Calculated properties

PET-OMat-S (machine-learned potential) run on niobium copper telluride NbCuTe2 [P2_1/m] finished: conventional cell volume (Z = 2) = 183.0 Å³, volume per atom = 22.88 Å³
r²SCAN run on barium manganese tetrafluoride (BaMnF4) [Cmc2_1] finished: conventional cell volume (24 atoms) = 380.4 Å³
vdW-DF3-opt1 run on Ba5Sb2OTe [P4/mmm] finished: conventional cell volume = 334.5 Å³, number of formula units Z = 1
r2SCAN+rVV10 run on intermetallic Pr2Cu2Sn3 [Cmcm] finished: conventional cell volume (Z = 4) = 650.2 Å³
PBEsol run on Hf2InN [R-3m] finished: conventional cell volume (hexagonal axes, Z = 3) = 197.2 Å³
PET-MAD-S 1.6 (machine-learned potential) run on Y2ScBN4 [P2/m] finished: conventional cell volume = 97.43 Å³, number of formula units Z = 1, volume per atom = 12.18 Å³
r²SCAN run on intermetallic CaY2Cu15 [P6/mmm] finished: conventional cell volume = 262.6 Å³, number of formula units Z = 1
MEAM (force field) run on intermetallic FeCo2Ni2 [R3m] finished: conventional cell volume (hexagonal axes, Z = 3) = 167.7 Å³